potassium dawsonite (KAl(CO3)(OH)2) by r2SCAN → rms displacement at 298 K (K, a) 0.168 Å, rms displacement at 298 K (K, b) 0.125 Å, rms displacement at 298 K (K, c) 0.128 Å, rms displacement at 298 K (Al, a) 0.138 Å, rms displacement at 298 K (Al, b) 0.093 Å, rms displacement at 298 K (Al, c) 0.079 Å
Lu2SbO2 in I4/mmm, tetragonal by MACE-MPA-0 (machine-learned potential) → formation energy -2.85 eV/atom
CaNiP2O7 in P21/c, monoclinic by r2SCAN+U shifted to the HSE06 gap → onset of direct absorption at 1 per μm 5.75 eV, calculated onset above band gap 0.13 eV, onset of direct absorption at 10 per μm 7.78 eV, direct absorption at 589 nm 0.00 per μm, efficiency of an ideal solar cell 0.5 μm thick by direct absorption 0.0 %
Cs11BaYZr5As12 in P1, triclinic by r2SCAN → formation energy -0.92 eV/atom
Ni2Ga2Sn intermetallic in P-3m1, trigonal by r2SCAN → formation energy -0.24 eV/atom
silver titanium oxide (Ag2Ti4O9) in C2/m, monoclinic, carbon substitutional on oxygen, Wyck. 4i, x/a = 0.48, y/b = 0, z/c = 0.14 by r2SCAN with HSE06 band edges → unpaired electrons (charge +4) 0.00, unpaired electrons (charge +2) 0.00, unpaired electrons (charge 0) 0.00, unpaired electrons (charge -1) 1, unpaired electrons (charge -2) 0.00
AgBSe2 in C2/c, electrons by r2SCAN + spin-orbit coupling → highest power factor over relaxation time (300 K) 14 ×10¹⁰ W/(m K² s), highest power factor over relaxation time (600 K) 39 ×10¹⁰ W/(m K² s), highest power factor over relaxation time (900 K) 64 ×10¹⁰ W/(m K² s)
MgIrGa in I4mm, +2% biaxial strain in the (001) plane by PBEsol → lowest optical phonon at the zone centre (negative if imaginary) 157.6 cm⁻¹
HfRuIrGa intermetallic in F-43m, cubic by r2SCAN → bulk modulus 232 GPa
Mn (manganese) in R-3m, rhombohedral, under biaxial strain of -1% in the (0001) plane by MEAM (force field) → lowest optical phonon at the zone centre (negative if imaginary) 80.88 cm⁻¹
SrMg2Pd2 in I4/mmm by r2SCAN (remark: metallic, and in good metals electrons carry most of the heat) → bulk over shear modulus 2.48, longitudinal sound speed 4.20 km/s, transverse sound speed 2.15 km/s, mean sound speed 2.41 km/s, Debye temperature 256 K, minimum lattice thermal conductivity 0.60 W/(m K)
Li3VO4·8H2O in P1, holes by r2SCAN + spin-orbit coupling (remark: The holes are so heavy that they may hop rather than move in bands, which the calculation assumes) → highest power factor over relaxation time (300 K) 3.8 ×10¹⁰ W/(m K² s), highest power factor over relaxation time (600 K) 3.5 ×10¹⁰ W/(m K² s), highest power factor over relaxation time (900 K) 2.8 ×10¹⁰ W/(m K² s)
TiSi2N4 in Pnma, orthorhombic by r2SCAN → density 3.49 g/cm³, energy above competing phases 52 meV/atom, cohesive energy 6.11 eV/atom
AgMgGaSe3 in Cm, Tb on Ag's site by HSE06 (remark: further charges may be stable; 4f levels left out) → transition level above valence band (+2/0) 1.16 eV, transition level below conduction band (+2/0) 0.14 eV
LaAg4 intermetallic in I4/mmm, tetragonal by r2SCAN → width of hyperbolic range 0.00 eV, mean interband ε2 from 800 to 2500 nm 31
BaMn2TiSi2O10 in P21/m, monoclinic by r2SCAN+U → electrons per atom (filled shells, Si 3p) 0.9, band centre from the valence band top (filled shells, Si 3p) -5.01 eV, electrons per atom (filled shells, O 2p) 5.1, band centre from the valence band top (filled shells, O 2p) -3.15 eV
Cm5O4(SeO3)2Cl3 in C2/m by r2SCAN → nearest neighbours (Se–O) 1.67 Å, nearest neighbours (Cm–O) 2.28 Å, nearest neighbours (Cm–Cl) 2.90 Å
interface between Mg2Y and AlN (10-10) by r2SCAN with HSE06 band edges (remark: this method failed its lab check) → electron barrier 2.14 eV, hole barrier 3.47 eV
Sr4GeS5 in I4, neutral S vacancy (5-fold site), 40-atom cell by LAK → calculated widest gap near the Fermi level 1.375 eV, calculated gap between filled and empty levels 1.375 eV
chromium aluminum boride (Cr3AlB4) in Pmmm, orthorhombic, (010)-oriented surface, terminated by Cr2B2 over CrAlB2 by r2SCAN → work function 4.84 eV
Mg2C3 in C2/m by r2SCAN → volume 10.8 Å³/atom
amorphous Ta58Ge25Zn9Al8 oxide by r2SCAN+rVV10 (remark: a learned potential made the glass; this method failed its lab check; its conductivities tend to be low) → Allen-Feldman thermal conductivity at 300 K 0.652 W/(m K), thermal diffusivity at 300 K 0.295 mm²/s
YInTeO6 in P-31c, trigonal by r2SCAN → electron Frohlich coupling 1.83, electron polaron binding 121 meV, electron polaron mass 0.59 m_e, mean longitudinal polar phonon 65 meV
CuHg2AlS4 in I-42m by r2SCAN → shear modulus 22 GPa, Young's modulus 59 GPa